Ba_Sr in cubic Al1 O6 Sr2 Ti1 (Fm-3m, #225) (1 out of 8) was studied in v2-sregTM, where its electronic density of states near the Fermi level (within about 0.4 eV) equals 0.483 states/eV per atom.